1. monoclinic Sc6PN2S3 [C2/m]: DFT (r2SCAN) 400–700 nm absorption cross section per volume of a sphere in water in the small-particle limit 15 μm²/μm³, 700–1350 nm absorption cross section per volume of a sphere in water in the small-particle limit 17 μm²/μm³
2. tetragonal RbTlIn2Br8 [I-4]: hybrid DFT (HSE06) calculated E_g 3.96 eV